Simulation summary

Task: estimate the r²SCAN result for Mg₅(BO₃)₃F (No. 62).
Answer: electron Fröhlich parameter αe 2.07, electron polaron binding energy 181 meV, electron-polaron mass m_pol 0.71 m0 and averaged LO-phonon energy ELO 85 meV

Q: What does MACE-MPA-0 (machine-learned potential) give for MnFeIrSn (Pmmm)?
A: The arithmetic mean of the Voigt and Reuss shear moduli is 61.34 GPa, the VRH Young's modulus is 163.1 GPa, the isotropic Poisson ratio (VRH) is 0.329, the longitudinal acoustic velocity (polycrystalline average) is 4.545 km/s, the S-wave velocity of the polycrystalline material is 2.292 km/s and the Debye temperature from elastic constants is 310.3 K.

Task: estimate the r²SCAN result for Sr2Zn2Sn (C2/m).
Answer: density of states at the Fermi energy 0.32 per eV per atom

Q: What does r²SCAN give for LaPd (No. 63)?
A: The plasma frequency is 4.8 eV, the root-mean-square Fermi velocity is 0.57 ×10⁶ m/s, the total DOS at the Fermi level (both spins) is 0.69 per eV per atom, the electron–phonon mass-enhancement parameter λ is 0.46, the transport EPC parameter is 0.46 and the λtr-weighted median phonon energy is 8.3 meV.

Q: What does r2SCAN+rVV10 give for Cs₃BaCd₂Cl₉ (No. 164)?
A: The formation energy relative to the convex hull is 46 meV atom⁻¹, the cohesive energy of the solid is 3.39 eV/atom and the ρ is 3.70 g/cm³.

Task: estimate the r2SCAN+SOC result for W2AlC (Cm).
Answer: electronic density of states near the Fermi level (within about 0.4 eV) 0.578 states/eV per atom

Q: What does r2SCAN+rVV10 give for cinnabar (HgS) (P3121)?
A: The net magnetization is 0.00 μB/atom.

Q: What does r²SCAN give for YFePd₆ (No. 123)?
A: The elastic constant C11 is 199 GPa, the elastic constant C12 is 132 GPa, the elastic constant C13 is 135 GPa, the elastic constant C33 is 206 GPa, the elastic constant C44 is 80.1 GPa and the elastic constant C66 is 74.6 GPa.